## ZnMnIn4S8 (space group Cm, No. 8)
r2SCAN+rVV10 results
speed of the fastest magnons: 2.4 km s⁻¹